First-principles data

Within r2SCAN+rVV10, C10H6N2S2 in C2/c is found to have a conventional cell volume (Z = 4) of 863.2 Å³ and a volume per atom of 10.79 Å³.
Within optB88-vdW, Ge2Sn2S3Se in Pm is found to have a unit cell volume of 206.0 Å³, a number of formula units Z of 1 and a volume per atom of 25.75 Å³.
CuAu-ordered GaAlAs2 in P-4m2 was studied in GFN1-xTB (tight binding), where its volume of the conventional unit cell equals 91.24 Å³ and its number of formula units Z equals 1.
Within PBEsol, La2YAlO6 in P4/mmm is found to have a volume of the unit cell of 132.0 Å³ and a number of atoms in the cell of 10.
HfN2Zr in R-3m was studied in r²SCAN, where its unit cell volume (hexagonal axes) equals 142.1 Å³ and its number of formula units Z equals 3.
Se4SiZr in P2_1/c was studied in r2SCAN+rVV10, where its unit cell volume (Z = 8) equals 1248 Å³.
Within vdW-DF3-opt2, GeSb4Se7 in P-3m1 is found to have a unit cell volume (Z = 1) of 312.6 Å³ and a volume per atom of 26.05 Å³.
BaGe2Ni2 in I4/mmm was studied in r2SCAN+rVV10, where its cell volume (Z = 2) equals 199.3 Å³ and its volume per atom equals 19.93 Å³.
Within PBEsol, InSb2Te in P-1 is found to have a unit cell volume (Z = 2) of 234.0 Å³.
Within Stillinger-Weber (force field), wurtzite HgTe is found to have a volume of the conventional unit cell (Z = 2) of 134.8 Å³.
Within r2SCAN+rVV10, LiFe2VS4 in P-42m is found to have a unit cell volume (8 atoms) of 155.3 Å³.
AlAsInP in Pmm2 was studied in PBEsol, where its unit-cell volume (4 atoms) equals 95.96 Å³.
Within PBE, As8GeK4Na4Si3 in C2 is found to have a conventional cell volume of 1130 Å³ and a number of formula units Z of 2.
Co2HfO6 in P-31m was studied in r²SCAN, where its unit cell volume (9 atoms) equals 88.65 Å³.
O5Tl4W in Cc was studied in r²SCAN, where its volume of the unit cell (40 atoms) equals 957.2 Å³.
Within r²SCAN, IrLu in Fm-3m is found to have a unit-cell volume (8 atoms) of 168.5 Å³ and a volume per atom of 21.06 Å³.
Within r²SCAN, AsCa2F in Pmmn is found to have a unit cell volume of 178.2 Å³ and a number of atoms in the cell of 8.
Within r2SCAN+rVV10, BBr3 in P6_3/m is found to have a unit cell volume (Z = 2) of 237.6 Å³ and a volume per atom of 29.70 Å³.
Within MACE-MPA-0 (machine-learned potential), AlBN2 in P3m1 is found to have a unit cell volume of 33.14 Å³, a number of atoms in the cell of 4 and a volume per atom of 8.286 Å³.
OTe2Y2 in C2/m was studied in r2SCAN+rVV10, where its conventional cell volume equals 488.0 Å³, its number of atoms in the cell equals 20 and its volume per atom equals 24.40 Å³.
AuInSn2 in P4/mmm was studied in PET-MAD-S 1.6 (machine-learned potential), where its unit cell volume (4 atoms) equals 94.21 Å³ and its volume per atom equals 23.55 Å³.
TiY8 in I4/mmm was studied in r²SCAN, where its unit cell volume equals 568.3 Å³ and its number of atoms in the cell equals 18.
HfO4Zr in Pm was studied in PBEsol, where its cell volume (6 atoms) equals 66.85 Å³.
PPdSr in P6_3/mmc was studied in PBEsol, where its volume of the conventional unit cell equals 128.6 Å³ and its number of atoms in the cell equals 6.